* cadmium lead sulfide (CdPb4S5) (I4/mmm): MACE-MPA-0 (machine-learned potential) volume of the conventional unit cell 525.6 Å³, number of atoms in the cell 20
* δ-tungsten mononitride (P-6m2): HISS unit-cell volume (2 atoms) 19.85 Å³, volume per atom 9.927 Å³
* rubidium sodium cobalt fluoride (Rb2NaCoF6) (Immm): r2SCAN+U cell volume 296.6 Å³, number of atoms in the cell 20, volume per atom 14.83 Å³
* SbSiTe3 (R-3): r2SCAN+D4 cell volume (hexagonal axes, Z = 6) 982.8 Å³, volume per atom 32.76 Å³
* palladium germanide (Pd7Ge) (Fm-3m): DFT-r2SCAN unit cell volume 476.4 Å³, number of atoms in the cell 32
* zirconium tetrachloride (P2/c): optB86b-vdW conventional cell volume (Z = 2) 273.0 Å³
* body-centered cubic lithium metal: DFT (LDA) volume of the unit cell 38.32 Å³, number of atoms in the cell 2
* GaAl3P2Sb2 (R3m): PET-OMAD-S (machine-learned potential) unit cell volume (hexagonal axes) 586.6 Å³, number of atoms in the cell 24
* CdHg2In3Sb3S3 (Cm): DFT-r2SCAN unit cell volume (24 atoms) 740.2 Å³
* barium indium oxide (Ba3In2O6) (I4/mmm): DFT-r2SCAN unit cell volume (22 atoms) 382.4 Å³, volume per atom 17.38 Å³
* Sr3Ca3Pt3Ag2Au (C2): DFT-r2SCAN unit cell volume (24 atoms) 630.4 Å³
* FeGa3 (P42/mnm): PET-OMATPES (a learned potential that was trained on r2SCAN), at its own relaxed structure and not DFT's unit cell volume 248.0 Å³, number of atoms in the cell 16, volume per atom 15.50 Å³
* Be4SiC3N8 (C2): DFT-PBEsol volume of the unit cell (32 atoms) 213.3 Å³
* V2CSn MAX phase (P63/mmc): PET-MAD-S 1.6 (machine-learned potential) unit cell volume 107.4 Å³, number of formula units Z 2, volume per atom 13.43 Å³
* β-silicon carbide: PET-MAD-S 1.6 (machine-learned potential) cell volume V 82.78 Å³, number of atoms in the cell 8, volume per atom 10.35 Å³
* La-Ni compound La3Ni (Pnma): revPBE+D3 unit cell volume (Z = 4) 448.3 Å³, volume per atom 28.02 Å³